crystal & space group & system & method & remark & result \\
\hline
calcium aluminum sulfide CaAl$_{4}$S$_{7}$ & Pmn2$_{1}$ & Si$_{\mathrm{Al}}$, 4b site (0.12, 0.65, 0.22) & r²SCAN with HSE06 band edges & - & zero-phonon line (ZPL) for hole capture at q = -1 3.03 eV; Franck-Condon shift d$_{FC}$ for capture of a hole by a center of charge -1 1.02 eV; average phonon energy ⟨ħω⟩ for hole trapping at a defect of charge -1 35 meV; lower limit on the Huang–Rhys factor for hole capture by a center of charge -1 29.0; classical barrier height E$_{b}$ for nonradiative h⁺ capture at q = -1 0.99 eV; emission peak energy for radiative hole capture in charge state -1 2.01 eV \\
ZnPSeS$_{2}$ & C2/m & 2D form, N = 2 layers & r²SCAN+D3(BJ) & - & cleavage energy E$_{cl}$ 0.30 J m⁻² \\
Rb5(HF2)F4·2H2O & Pccn & - & DFT (r2SCAN) & - & O-site V$_{zz}$ -11.4 ×10²¹ V/m²; oxygen electric field gradient (EFG) asymmetry parameter 0.94; magnitude of e²qQ/h at the O site 7.08 MHz; max. NQR freq. (O) 1.89 MHz \\
non-crystalline In$_{2}$O$_{3}$-SnO$_{2}$-Al$_{2}$O$_{3}$-HfO$_{2}$ (26.4 mol% In$_{2}$O$_{3}$, 12.5 mol% Al$_{2}$O$_{3}$ and 11.1 mol% HfO$_{2}$, balance SnO$_{2}$) & - & - & r²SCAN+rVV10 & a learned potential made the glass; this method failed its lab check; its conductivities tend to be low & thermal conductivity at 300 K from Allen-Feldman theory 0.822 W/m-K; D$_{th}$ at 300 K 0.326 mm²/s \\
TlC$_{3}$H$_{2}$Se & P-1 & electron carriers & HSE06 with spin–orbit coupling & - & highest power factor normalised by the relaxation time at 300 K with a Seebeck coefficient of magnitude no less than 100 microvolts per K 6.7 ×10¹⁰ W/(m K² s) \\
loellingite FeAs$_{2}$ (001)/tetragonal CuGaS$_{2}$ (101) stack & - & - & r²SCAN+rVV10 & - & work of separation (WoS) 1.27 J m⁻²; shortest distance across the interface 2.21 Å; dipole potential step across the interface -0.684 eV \\
β-(In$_{0.125}$Ga$_{0.875}$)$_{2}$O$_{3}$/β-Al$_{0.75}$In$_{0.25}$GaO$_{3}$ heterojunction, strained to β-Ga$_{2}$O$_{3}$ (001) & - & - & a dielectric-dependent hybrid with spin–orbit coupling & - & conduction band offset E$_{c}$(β-Al0.75In0.25GaO3) − E$_{c}$(β-(In0.125Ga0.875)2O3) 0.598 eV; computed energy gap of β-(In0.125Ga0.875)2O3 4.86 eV; computed energy gap of β-Al$_{0.75}$In$_{0.25}$GaO$_{3}$ 5.50 eV \\
intermetallic ZrAuAl & F-43m & - & PET-MAD-S 1.6 (machine-learned potential) & - & polycrystalline P-wave velocity 4.583 km s⁻¹; polycrystalline shear wave velocity 2.119 km s⁻¹; elastic-constant Debye temperature T$_{D}$ 258.4 K \\
Ca$_{4}$Mg$_{2}$Sb$_{2}$S$_{3}$ & P-3m1 & start: r²SCAN & GW (G₀W₀@r²SCAN) & - & computed band gap E$_{g}$ 2.16 eV \\
SrIrBN & P4/nmm & - & DFT (r2SCAN) & - & first-neighbor distance r(B–N) 1.39 Å; first-neighbor distance r(Ir–B) 2.29 Å; first-neighbor distance r(Sr–N) 2.63 Å \\
lead tin iodide PbSn$_{2}$I$_{6}$ & R-3m & - & r²SCAN+rVV10 shifted to the HSE06 gap & - & computed E$_{onset}$ − E$_{g}$ 0.28 eV; direct absorption edge (α = 10 μm⁻¹) 3.24 eV; α$_{dir}$(589 nm) 0.00 per μm; maximum theoretical PV efficiency for a 0.5-micrometer-thick absorber (direct absorption only) 9.1 % \\
intermetallic IrCuZn$_{3}$ & C2/m & - & DFT (r2SCAN) & - & imaginary part of the interband dielectric function at 0.5 eV 64; imaginary part of the interband dielectric function at 0.75 eV 51; imaginary part of the interband dielectric function at 1 eV 32; imaginary part of the interband dielectric function at 1.25 eV 30; imaginary part of the interband dielectric function at 1.5 eV 26; imaginary part of the interband dielectric function at 2 eV 18 \\
sodium osmium hydride Na$_{3}$OsH$_{7}$ & P4$_{2}$/mnm & - & DFT (r2SCAN) & - & 1D u$_{rms}$(Na) at 0 K 0.075 Å; 1D u$_{rms}$(Os) at 0 K 0.035 Å; 1D u$_{rms}$(H) at 0 K 0.149 Å \\
Sm4EuNi3C & Cmcm & - & DFT (r2SCAN) & 4f moments left out; the magnetic order is undecided & magnetic moment per atom 0.89 μB/atom \\
bismuth iron sulfide Bi$_{4}$FeS$_{7}$ & C2/m & - & DFT (r2SCAN) & - & magnetic moment per atom 0.00 μB/atom \\
sodium aluminum fluoride Na$_{2}$AlF$_{5}$ & P4/mmm & - & DFT (r2SCAN) & - & effective mass of electrons 0.61 m0 \\
MgZnSi2As4 & I-4 & - & DFT (r2SCAN) & signs depend on the cell's orientation & nonlinear optical coefficient d$_{14}$ 79.0 pm/V; nonlinear optical coefficient d$_{31}$ 0.13 pm/V \\
ordered Sr$_{0.5}$Ca$_{0.5}$Mg$_{2}$Pt & Amm2 & - & DFT (r2SCAN) & - & small-sphere absorption in water over the 400–700 nm range 31 μm²/μm³; small-sphere absorption in water over the 700–1350 nm range 5.3 μm²/μm³ \\
Zr(AsO$_{4}$)F & C2/m & (110) face, top layer F, then O, from the bulk band edges & DFT (r2SCAN) & - & valence band maximum below the vacuum level 9.30 eV \\
ScZr14Nb & Amm2 & - & DFT (r2SCAN) & - & plasma frequency 2.26 eV; rms Fermi velocity ⟨v_F²⟩^(1/2) 2.02 ×10⁵ m/s; product of electrical resistivity ρ and carrier mean free path λ 21.4 ×10⁻¹⁶ Ω m²; minimum plasma frequency 1.71 eV; largest intraband plasma frequency 2.49 eV; ρ × λ (best axis) 16.9 ×10⁻¹⁶ Ω m² \\
sodium beryllium hydride Na$_{2}$BeH$_{4}$ & Pnma & - & DFT (r2SCAN) & - & conduction-band density-of-states effective mass 1.2 m0; conduction band effective density of states N$_{c}$ at 300 K 3.2e+19 cm^-3; gap to the next-higher conduction band 0.00 eV; hole effective mass 2.4 m0; density-of-states mass m$_{d}$* for holes 4.2 m0; effective density of states for holes at T = 300 K 2.2e+20 cm^-3 \\
B2 TbMg (110)/rhombohedral Bi$_{2}$Te$_{3}$ (0001) stack & - & - & r²SCAN+rVV10 & - & shortest distance across the interface 2.70 Å \\
niobium titanium antimonide NbTiSb & P4/nmm & - & r²SCAN+D3(BJ)-ATM & - & DOS within ~0.2 eV of E$_{F}$ 0.717 states/eV per atom \\
intermetallic K$_{2}$Mg$_{5}$Sn$_{3}$ & I4/mmm & - & DFT (r2SCAN) & - & magnetic moment per atom 0.00 μB/atom \\